Calculated properties

DFT-PBEsol run on CdBeSSe in R3m finished: CBM effective mass = 0.18 m₀
r2SCAN+U run on monoclinic Cu5Co2O7 in C2/m, #12 finished: D_calc = 6.38 g/cm3
derived from perturbation theory for the dielectric response (r2SCAN) run on orthorhombic CuAuH2S2 in Cmme, #67 finished: birefringence in the layer plane = 0.372
DFT-PBEsol run on tetragonal AlBP2 in P-4m2, #115, P = 5 GPa finished: length of lattice vector a = 3.420 Å, unit-cell parameter c = 5.170 Å, D_calc = 2.739 g/cm3, ⟨d_NN⟩ = 2.083 Å, shortest B–neighbor distance in the first coordination shell = 2.014 Å, maximum first-shell B–neighbour separation r_max = 2.014 Å
PET-OMat-S (machine-learned potential) run on tetragonal LaC2 in I4/mmm, at 4 GPa finished: minimum optical phonon frequency ω_min at the Γ point (imaginary modes negative) = 285.0 cm^-1
DFT-r2SCAN run on orthorhombic Ca3Nd2Zn7 in Pbcm, #57 finished: D_calc = 5.13 g/cm3, N(E_F) = 0.501 per eV per atom
VASP (PBE) run on C in GaN finished: level position in the gap, E_t − E_VBM = 0.4524 eV, hole-capture barrier energy = 0.0951 eV, DLTS peak position = 198 K
DFT-r2SCAN run on monoclinic PaCu2Ge2 in C2/m, #12 finished: volume = 16.9 Å3/atom
r2SCAN+rVV10 run on TcO2·2H2O in C2/m finished: calculated direct band gap = 1.82 eV
PET-OMat-S (machine-learned potential) run on trigonal ordered Sc0.5Ga0.5N in P3m1, #156, P = 10 GPa finished: mean phonon thermal conductivity κ_ph at a temperature of 300 K = 41.28 W/m·K, κ_L perpendicular to c at 300 K = 45.63 W/m·K, phonon thermal conductivity along the c-axis at 300 K = 32.58 W/m·K, directionally averaged lattice thermal conductivity at 300 K without isotope scattering = 42.45 W/m·K
DFT-PBEsol run on tetragonal LiBSnO4 in I-4, #82 finished: CBM effective mass = 0.54 m₀
r2SCAN+U+rVV10 run on pyrochlore Hg2Ni2OF6 finished: D_calc = 7.84 g/cm3, energy relative to competing phases = -40 meV per atom